DFT results

| Crystal | Space group | Functional | Result |
|---|---|---|---|
| LiCuUTe3 | P21/m | r2SCAN+rVV10 | Cu 3d PDOS per atom integrated over occupied states 9.8; mean energy of the filled copper 3d states measured from the Fermi level -2.99 eV; U 6d PDOS per atom integrated over occupied states 2.5; U 5f PDOS per atom integrated over occupied states 3.0; mean energy of the filled uranium 5f states measured from the Fermi level -1.04 eV; Te 5s PDOS per atom integrated over occupied states 1.7 |
| Fe₇Sn₈ | P2/m | r²SCAN | Fe 3d PDOS per atom integrated over occupied states 6.8; mean energy of the filled iron 3d states measured from the Fermi level -2.75 eV; Sn 5s PDOS per atom integrated over occupied states 1.5; mean energy of the filled tin 5s states measured from the Fermi level -7.70 eV; Sn 5p PDOS per atom integrated over occupied states 2.8; mean energy of the filled tin 5p states measured from the Fermi level -3.57 eV |
| MgZr₃Rh₄ | R3̄m | r²SCAN | Zr 4d PDOS per atom integrated over occupied states 2.9; mean energy of the filled zirconium 4d states measured from the Fermi level -3.22 eV; Rh 4d PDOS per atom integrated over occupied states 8.4; mean energy of the filled rhodium 4d states measured from the Fermi level -3.18 eV |
| CrV(PO₄)₂ | P1 | r2SCAN+U | Cr 3d PDOS per atom integrated over occupied states 4.0; chromium 3d band centre (filled states only, valence band top at zero) -3.93 eV; V 3d PDOS per atom integrated over occupied states 3.1; vanadium 3d band centre (filled states only, valence band top at zero) -2.48 eV; P 3p PDOS per atom integrated over occupied states 1.0; phosphorus 3p band centre (filled states only, valence band top at zero) -6.98 eV |
| Sm(IO₃)₃·2H₂O | P1̄ | r2SCAN+rVV10 | Sm 5d PDOS per atom integrated over occupied states 1.1; samarium 5d band centre (filled states only, valence band top at zero) -3.21 eV; H 1s PDOS per atom integrated over occupied states 0.4; hydrogen 1s band centre (filled states only, valence band top at zero) -6.51 eV; I 5p PDOS per atom integrated over occupied states 2.2; iodine 5p band centre (filled states only, valence band top at zero) -4.88 eV |
| LaAuAs₂ | P4/nmm | r²SCAN | La 5d PDOS per atom integrated over occupied states 2.1; La 4f PDOS per atom integrated over occupied states 0.2; mean energy of the filled lanthanum 4f states measured from the Fermi level -1.52 eV; Au 5d PDOS per atom integrated over occupied states 9.7; mean energy of the filled gold 5d states measured from the Fermi level -4.36 eV; As 4s PDOS per atom integrated over occupied states 1.7 |
| HfTi3In3 | P63/m | r²SCAN | In 5p PDOS per atom integrated over occupied states 2.3; mean energy of the filled indium 5p states measured from the Fermi level -3.01 eV |
| La7BiSb2N2 | I4/mmm | r2SCAN+rVV10 | La 5d PDOS per atom integrated over occupied states 2.0; mean energy of the filled lanthanum 5d states measured from the Fermi level -2.24 eV; La 4f PDOS per atom integrated over occupied states 0.2; mean energy of the filled lanthanum 4f states measured from the Fermi level -2.03 eV; Bi 6s PDOS per atom integrated over occupied states 1.5; mean energy of the filled bismuth 6s states measured from the Fermi level -11.27 eV |
| La₃Rh₄Sn₄ | I4̄3m | r²SCAN | Sn 5s PDOS per atom integrated over occupied states 1.4; mean energy of the filled tin 5s states measured from the Fermi level -8.06 eV; Sn 5p PDOS per atom integrated over occupied states 2.6; mean energy of the filled tin 5p states measured from the Fermi level -3.04 eV |
| ScTiCu₄GaAl | P4/mmm | r²SCAN | Ga 4s PDOS per atom integrated over occupied states 1.3; mean energy of the filled gallium 4s states measured from the Fermi level -7.24 eV; Ga 4p PDOS per atom integrated over occupied states 2.9; mean energy of the filled gallium 4p states measured from the Fermi level -3.25 eV; Al 3p PDOS per atom integrated over occupied states 2.9; mean energy of the filled aluminum 3p states measured from the Fermi level -3.53 eV |
| La4GaSbN | Cmcm | r2SCAN+rVV10 | Ga 4p PDOS per atom integrated over occupied states 2.3; mean energy of the filled gallium 4p states measured from the Fermi level -1.09 eV; Sb 5s PDOS per atom integrated over occupied states 1.5; mean energy of the filled antimony 5s states measured from the Fermi level -9.36 eV; Sb 5p PDOS per atom integrated over occupied states 3.7; mean energy of the filled antimony 5p states measured from the Fermi level -2.63 eV |
| C₁₈H₄F₄N₄S₄ | P1̄ | r2SCAN+rVV10 | C 2p PDOS per atom integrated over occupied states 2.3; carbon 2p band centre (filled states only, valence band top at zero) -6.24 eV; H 1s PDOS per atom integrated over occupied states 0.6; hydrogen 1s band centre (filled states only, valence band top at zero) -6.94 eV; N 2p PDOS per atom integrated over occupied states 3.3; nitrogen 2p band centre (filled states only, valence band top at zero) -4.75 eV |
| SrLaInO4 | Pca21 | r²SCAN | In 5p PDOS per atom integrated over occupied states 0.7; indium 5p band centre (filled states only, valence band top at zero) -2.64 eV; O 2p PDOS per atom integrated over occupied states 5.0; oxygen 2p band centre (filled states only, valence band top at zero) -1.41 eV |
| Cu2HgSiS4 | I-42m | r²SCAN | Cu 3d PDOS per atom integrated over occupied states 9.8; copper 3d band centre (filled states only, valence band top at zero) -1.65 eV; Hg 5d PDOS per atom integrated over occupied states 10; mercury 5d band centre (filled states only, valence band top at zero) -7.27 eV; Si 3p PDOS per atom integrated over occupied states 2.2; S 3p PDOS per atom integrated over occupied states 4.8 |
| CaRh₃ | C2/m | r²SCAN | Rh 4d PDOS per atom integrated over occupied states 8.4; mean energy of the filled rhodium 4d states measured from the Fermi level -2.38 eV |
| Y₃Pd₅Al | Imma | r²SCAN | Y 4d PDOS per atom integrated over occupied states 1.9; mean energy of the filled yttrium 4d states measured from the Fermi level -2.49 eV; Pd 4d PDOS per atom integrated over occupied states 9.3; mean energy of the filled palladium 4d states measured from the Fermi level -3.30 eV; Al 3p PDOS per atom integrated over occupied states 2.2; mean energy of the filled aluminum 3p states measured from the Fermi level -3.14 eV |
| ScGa(BO₃)₂ | R3̄ | r²SCAN | B 2p PDOS per atom integrated over occupied states 1.0; boron 2p band centre (filled states only, valence band top at zero) -4.40 eV; O 2p PDOS per atom integrated over occupied states 4.9; oxygen 2p band centre (filled states only, valence band top at zero) -2.72 eV |
| La₈Sb₃PTe₄ | R3̄m | r2SCAN+rVV10 | La 5d PDOS per atom integrated over occupied states 2.1; La 4f PDOS per atom integrated over occupied states 0.2; mean energy of the filled lanthanum 4f states measured from the Fermi level -2.08 eV; Sb 5s PDOS per atom integrated over occupied states 1.5; mean energy of the filled antimony 5s states measured from the Fermi level -9.26 eV; Sb 5p PDOS per atom integrated over occupied states 3.7 |
| CrV₃S₆ | P6₃22 | r²SCAN | Cr 3d PDOS per atom integrated over occupied states 4.8; mean energy of the filled chromium 3d states measured from the Fermi level -3.10 eV; V 3d PDOS per atom integrated over occupied states 3.9; mean energy of the filled vanadium 3d states measured from the Fermi level -2.55 eV; S 3p PDOS per atom integrated over occupied states 4.5; mean energy of the filled sulfur 3p states measured from the Fermi level -4.18 eV |
| BiFeO₄ | Cmmm | r2SCAN+U | O 2p PDOS per atom integrated over occupied states 5.0; oxygen 2p band centre (filled states only, valence band top at zero) -2.48 eV |
| C₁₀H₆O₄N₄ | Fmmm | r2SCAN+rVV10 | C 2p PDOS per atom integrated over occupied states 2.3; carbon 2p band centre (filled states only, valence band top at zero) -5.75 eV; H 1s PDOS per atom integrated over occupied states 0.5; hydrogen 1s band centre (filled states only, valence band top at zero) -7.75 eV; O 2p PDOS per atom integrated over occupied states 4.7; oxygen 2p band centre (filled states only, valence band top at zero) -3.62 eV |
| Ca2ScRh5Ge2 | P4/mbm | r²SCAN | Sc 3d PDOS per atom integrated over occupied states 1.7; mean energy of the filled scandium 3d states measured from the Fermi level -2.07 eV; Rh 4d PDOS per atom integrated over occupied states 8.6; mean energy of the filled rhodium 4d states measured from the Fermi level -2.37 eV; Ge 4s PDOS per atom integrated over occupied states 1.4; mean energy of the filled germanium 4s states measured from the Fermi level -9.66 eV |
| Zr2Be17 | R-3m | r²SCAN | Zr 4d PDOS per atom integrated over occupied states 2.9; mean energy of the filled zirconium 4d states measured from the Fermi level -2.24 eV |
| SrPb₂NpO₆ | R3 | r2SCAN+U | Np 5f PDOS per atom integrated over occupied states 3.5; neptunium 5f band centre (filled states only, valence band top at zero) -1.40 eV; O 2p PDOS per atom integrated over occupied states 4.8; oxygen 2p band centre (filled states only, valence band top at zero) -2.03 eV |